DFT results

Mo14NbSc [Cmmm, No. 65] by DFT (r2SCAN) => ħω_p (intraband, unscreened) 6.10 eV, unscreened plasma energy (minimum over polarisation directions) 5.89 eV, lowest volume plasmon energy Ep 11.12 eV, Q_LSP (−ε′/ε″) at 633 nm 0.15, solar energy absorption of an opaque layer 33 %, daylight transmittance of a 10 nm film 15 %
AgAlGaMg2 [P2_1/m, No. 11] by DFT (r2SCAN) => ħω_p (intraband, unscreened) 5.38 eV, unscreened plasma energy (minimum over polarisation directions) 4.45 eV, lowest volume plasmon energy Ep 12.05 eV, solar energy absorption of an opaque layer 30 %, daylight transmittance of a 10 nm film 9 %, hyperbolic spectral bandwidth Δ(ħω) 0.00 eV